DFT results

Au4In3Sb [Pmm2] was studied in r2SCAN, where its M_tot per f.u. equals 0.00 μB. Dy2Co2Ga [Immm] was studied in r2SCAN (remark: 4f moments left out), where its magnetic moment equals 2.37 μB/formula unit. Within r²SCAN+rVV10, CuAu2AsTe4 [I-42m] is found to have a net magnetic moment of 0.00 μB per formula unit. Within r²SCAN+rVV10, Lu2NiCO2 [Immm] is found to have a magnetic moment per formula unit of 0.00 μB. Within r2SCAN, NiSi9 [P-3m1] is found to have a net moment of 0.00 μB/formula unit. L12 Ni3Co [Pm-3m] was studied in PBEsol, where its net magnetic moment equals 3.62 μB per formula unit. NaNiSn3O8 [Cm] was studied in r2SCAN (remark: another spin order may be lower), where its magnetic moment per formula unit equals 1.00 μB. Within LDA, LiFePb2O6 [R3] (remark: another spin order may be lower) is found to have a total spin moment of 1.20 μB/formula unit. HfGeO4 [I4_1/amd] was studied in HSE06, where its total spin moment equals 0.00 μB/formula unit. Within r2SCAN, K2PtTe2 [Immm] is found to have a total magnetic moment of 0.00 μB/formula unit. Co4PdNi [P-6m2] was studied in PBEsol (remark: another spin order may be lower), where its net magnetic moment equals 7.71 μB per formula unit. Within r²SCAN+rVV10, K2NaSb [Fm-3m] is found to have a magnetic moment of 0.00 μB per formula unit.